Calculated properties

At the r2SCAN level, In4Co3 [R-3m] shows a magnetic moment of 0.00 μB per atom.